orthorhombic ZrTaReMoS₈ (Pmm2) by r2SCAN+D3(BJ) -> unit-cell volume (12 atoms) 229.2 Å³
monoclinic Ta₂Pt₂SiGe (Pm) by HSE06 -> unit cell volume (6 atoms) 94.07 Å³, volume per atom 15.68 Å³
hexagonal LuCuSi (P6₃/mmc) by r²SCAN -> unit cell volume (6 atoms) 104.2 Å³
orthorhombic BaCu₂Al (Pmmn) by PET-MAD-S 1.6 (machine-learned potential) -> unit cell volume (Z = 2) 185.0 Å³
monoclinic La₅Pt₅Au₂ (C2/m) by r²SCAN -> cell volume V 591.4 Å³, number of atoms in the cell 24, volume per atom 24.64 Å³
Na2B8O13 (P21/c) by BLYP -> volume of the unit cell 1072 Å³, number of atoms in the cell 92
monoclinic Zr₂WTiSi₄ (Pm) by MACE-MPA-0 (machine-learned potential) -> volume of the unit cell (8 atoms) 127.7 Å³
cubic NbCd₃ (Pm-3m) by WC -> unit cell volume (4 atoms) 76.03 Å³, volume per atom 19.01 Å³
rhombohedral Nb₂Mo₃ (R-3m) by LDA -> unit cell volume (hexagonal axes) 237.3 Å³, number of formula units Z 3, volume per atom 15.82 Å³
trigonal Sc₂In₃AlN₆ (P3m1) by PBEsol -> volume of the unit cell 136.3 Å³, number of atoms in the cell 12, volume per atom 11.36 Å³
TiSe (Pm-3m) by PBEsol -> unit-cell volume 31.45 Å³, number of atoms in the cell 2, volume per atom 15.73 Å³
AgGePSe (R3m) by PBEsol -> conventional cell volume (hexagonal axes, 12 atoms) 271.0 Å³
orthorhombic NiRhSi₂ (Pmn2₁) by r²SCAN -> unit cell volume (8 atoms) 103.7 Å³
hexagonal HfTaN₂ (P-6m2) by PBEsol -> cell volume (4 atoms) 43.51 Å³
SrY2FeO5 (P4/mbm) by PBE+U -> volume of the unit cell (18 atoms) 245.5 Å³
cotunnite-type BaH₂ by LDA -> cell volume V 205.7 Å³, number of formula units Z 4